r2SCAN run on orthorhombic Hf4O in Fdd2, no. 43 finished: energy above hull = 11 meV/atom, cohesive energy = 6.83 eV/atom, states at Fermi level = 0.42 per eV per atom, unenhanced Sommerfeld coefficient = 4.90 mJ/(mol K²), density = 13.28 g/cm³, formation energy with spin-orbit coupling = -1.173 eV/atom
r2SCAN run on hexagonal NpIr3B2 in P6/mmm, no. 191 finished: energy above hull = 0.0 meV/atom, cohesive energy = 7.02 eV/atom, states at Fermi level = 0.35 per eV per atom, unenhanced Sommerfeld coefficient = 4.98 mJ/(mol K²), density = 17.09 g/cm³, formation energy with spin-orbit coupling = -0.638 eV/atom
r2SCAN+rVV10 run on tetragonal BaAgTe2S4 in I-42m, no. 121 finished: energy above hull = 84 meV/atom, cohesive energy = 3.46 eV/atom, states at Fermi level = 0.27 per eV per atom, unenhanced Sommerfeld coefficient = 5.12 mJ/(mol K²), density = 5.22 g/cm³, formation energy with spin-orbit coupling = -0.623 eV/atom
r2SCAN run on tetragonal Mn2Pd9Ga in P4/mmm, no. 123 finished: energy above hull = 19 meV/atom, cohesive energy = 4.24 eV/atom, states at Fermi level = 0.77 per eV per atom, unenhanced Sommerfeld coefficient = 22.0 mJ/(mol K²), density = 10.66 g/cm³
r2SCAN run on tetragonal Zr4CoGe in P4/mcc, no. 124 finished: energy above hull = 73 meV/atom, cohesive energy = 5.66 eV/atom, states at Fermi level = 0.92 per eV per atom, unenhanced Sommerfeld coefficient = 13.08 mJ/(mol K²), density = 7.11 g/cm³
r2SCAN run on monoclinic Ca2Pt2Ga in C2/c, no. 15 finished: energy above hull = 0.0 meV/atom, cohesive energy = 4.73 eV/atom, states at Fermi level = 0.30 per eV per atom, unenhanced Sommerfeld coefficient = 3.55 mJ/(mol K²), density = 8.50 g/cm³, formation energy with spin-orbit coupling = -1.025 eV/atom
r2SCAN run on rhombohedral ZrAu4Zn3 in R-3m, no. 166 finished: energy above hull = 35 meV/atom, cohesive energy = 3.31 eV/atom, states at Fermi level = 0.40 per eV per atom, unenhanced Sommerfeld coefficient = 7.52 mJ/(mol K²), density = 13.16 g/cm³, formation energy with spin-orbit coupling = -0.352 eV/atom
r2SCAN run on tetragonal ordered Ba0.5Sr0.5MgGe in P4mm, no. 99 finished: energy above hull = 8 meV/atom, cohesive energy = 3.14 eV/atom, states at Fermi level = 0.05 per eV per atom, unenhanced Sommerfeld coefficient = 0.36 mJ/(mol K²), density = 4.20 g/cm³
r2SCAN run on MgRh2Ir in Cmmm finished: energy above hull = 17 meV/atom, cohesive energy = 5.19 eV/atom, states at Fermi level = 0.77 per eV per atom, unenhanced Sommerfeld coefficient = 7.24 mJ/(mol K²), density = 12.34 g/cm³, formation energy with spin-orbit coupling = -0.269 eV/atom
r2SCAN run on WAlP in I4mm finished: energy above hull = 177 meV/atom, cohesive energy = 5.30 eV/atom, states at Fermi level = 0.09 per eV per atom, unenhanced Sommerfeld coefficient = 0.60 mJ/(mol K²), density = 9.62 g/cm³, formation energy with spin-orbit coupling = -0.297 eV/atom
r2SCAN+rVV10 run on tetragonal Fr5PdO2Se in P4/mmm, no. 123 finished: energy above hull = 49 meV/atom, states at Fermi level = 0.39 per eV per atom, unenhanced Sommerfeld coefficient = 8.37 mJ/(mol K²), density = 6.42 g/cm³, formation energy with spin-orbit coupling = -1.060 eV/atom
r2SCAN run on trigonal Sc4Ni2Cu3 in P-3m1, no. 164 finished: energy above hull = 66 meV/atom, cohesive energy = 4.41 eV/atom, states at Fermi level = 0.63 per eV per atom, unenhanced Sommerfeld coefficient = 13.41 mJ/(mol K²), density = 5.70 g/cm³
r2SCAN run on tetragonal Mg3Ag2 in I4/mmm, no. 139 finished: energy above hull = 6 meV/atom, cohesive energy = 2.35 eV/atom, states at Fermi level = 0.26 per eV per atom, unenhanced Sommerfeld coefficient = 3.10 mJ/(mol K²), density = 5.09 g/cm³
r2SCAN run on orthorhombic FeCoPt2 in Pmm2, no. 25 finished: energy above hull = 45 meV/atom, cohesive energy = 5.44 eV/atom, states at Fermi level = 0.45 per eV per atom, unenhanced Sommerfeld coefficient = 4.24 mJ/(mol K²), density = 15.39 g/cm³, formation energy with spin-orbit coupling = -0.235 eV/atom
r2SCAN run on BaAg2Ga2 in P4/nmm finished: energy above hull = 58 meV/atom, cohesive energy = 2.99 eV/atom, states at Fermi level = 0.62 per eV per atom, unenhanced Sommerfeld coefficient = 7.35 mJ/(mol K²), density = 6.96 g/cm³
r2SCAN+rVV10 run on rhombohedral HgMnSe2 in R-3m, no. 166 finished: energy above hull = 98 meV/atom, cohesive energy = 2.90 eV/atom, states at Fermi level = 0.16 per eV per atom, unenhanced Sommerfeld coefficient = 1.52 mJ/(mol K²), density = 7.45 g/cm³, formation energy with spin-orbit coupling = -0.477 eV/atom
r2SCAN+U run on trigonal Rb3NiNp2O9 in P-3m1, no. 164 finished: energy above hull = 103 meV/atom, states at Fermi level = 0.74 per eV per atom, unenhanced Sommerfeld coefficient = 26.4 mJ/(mol K²), density = 7.07 g/cm³, formation energy with spin-orbit coupling = -2.501 eV/atom
r2SCAN run on orthorhombic Cu5PdS4 in Pmmn, no. 59 finished: energy above hull = 90 meV/atom, cohesive energy = 3.74 eV/atom, states at Fermi level = 0.48 per eV per atom, unenhanced Sommerfeld coefficient = 11.4 mJ/(mol K²), density = 5.79 g/cm³
r2SCAN run on Y5TaN6 in C2/m finished: energy above hull = 29 meV/atom, cohesive energy = 6.60 eV/atom, states at Fermi level = 0.19 per eV per atom, unenhanced Sommerfeld coefficient = 5.4 mJ/(mol K²), density = 7.20 g/cm³, formation energy with spin-orbit coupling = -1.828 eV/atom
r2SCAN run on Ba2Cu3 in R-3m finished: energy above hull = 116 meV/atom, cohesive energy = 3.07 eV/atom, states at Fermi level = 0.52 per eV per atom, unenhanced Sommerfeld coefficient = 6.15 mJ/(mol K²), density = 5.38 g/cm³
r2SCAN run on hexagonal Ba3Sr3AgIn2 in P-62m, no. 189 finished: energy above hull = 99 meV/atom, cohesive energy = 2.40 eV/atom, states at Fermi level = 0.76 per eV per atom, unenhanced Sommerfeld coefficient = 16.20 mJ/(mol K²), density = 4.45 g/cm³
r2SCAN run on monoclinic Ca3Au2Si4 in C2/m, no. 12 finished: energy above hull = 33 meV/atom, cohesive energy = 4.20 eV/atom, states at Fermi level = 0.36 per eV per atom, unenhanced Sommerfeld coefficient = 7.56 mJ/(mol K²), density = 5.36 g/cm³, formation energy with spin-orbit coupling = -0.693 eV/atom
r2SCAN run on MnFeZn2 in P4mm finished: energy above hull = 70 meV/atom, cohesive energy = 2.72 eV/atom, states at Fermi level = 0.37 per eV per atom, unenhanced Sommerfeld coefficient = 3.52 mJ/(mol K²), density = 7.41 g/cm³
r2SCAN run on cubic Ir2FeGa in Fm-3m, no. 225 finished: energy above hull = 0.0 meV/atom, cohesive energy = 5.79 eV/atom, states at Fermi level = 0.52 per eV per atom, unenhanced Sommerfeld coefficient = 4.92 mJ/(mol K²), density = 15.47 g/cm³, formation energy with spin-orbit coupling = -0.329 eV/atom